Computed values

## Tl6TaCl12 (space group R-3)
r2SCAN+rVV10 results
net μ_spin (SOC): 0.72 μB per formula unit

## PaCm4O10 (space group I4/mmm)
r2SCAN results
net μ_spin (SOC): 24.29 μB per formula unit

## Ca3SbO6 (space group C2/m)
r2SCAN results
net μ_spin (SOC): 1.00 μB per formula unit

## Sc9Sn3C2 (space group P-3m1)
r2SCAN results
net μ_spin (SOC): 3.27 μB per formula unit

## Zr2PtGa3 (space group Fmmm)
r2SCAN results
net μ_spin (SOC): 0.15 μB per formula unit

## Ba2Pt2Al (space group R-3m)
r2SCAN+rVV10 results
net μ_spin (SOC): 0.63 μB per formula unit

## La2Ta2O5Se2 (space group I4/mmm)
r2SCAN results
net μ_spin (SOC): 0.00 μB per formula unit

## La6NiSn2 (space group P-62m)
r2SCAN results
net μ_spin (SOC): 2.03 μB per formula unit